Calculated properties

Calculations on NiRu2Sc3 (P4/mmm) with DFT-PBEsol yield a unit cell volume of 93.99 Å³ and a number of atoms in the cell of 6.
Calculations on Bi4ZrHf3Y4 (C2/m) with DFT (r2SCAN) yield a cell volume V of 630.6 Å³ and a number of atoms in the cell of 24.
With BEEF-vdW, we obtain for AlInAsSb (Pmm2) a conventional cell volume of 240.4 Å³, a number of formula units Z of 2 and a volume per atom of 30.05 Å³.
Calculations on Be3AgCu5Ti (P4mm) with DFT (r2SCAN) yield a unit cell volume (10 atoms) of 115.4 Å³ and a volume per atom of 11.54 Å³.
Calculations on In2PAs (I-42d) with DFT-PBEsol yield a conventional cell volume of 428.2 Å³ and a number of atoms in the cell of 16.
Calculations on ZnAu5 (P-62m) with PET-OMat-S (machine-learned potential) yield a unit-cell volume (Z = 1) of 105.1 Å³.
Calculations on In2ZnPbSe4 (I222) with r2SCAN+rVV10 yield a conventional cell volume (16 atoms) of 396.8 Å³ and a volume per atom of 24.80 Å³.
Calculations on GaZn3Sr (I4mm) with DFT-PBEsol yield a unit cell volume (Z = 2) of 195.7 Å³ and a volume per atom of 19.57 Å³.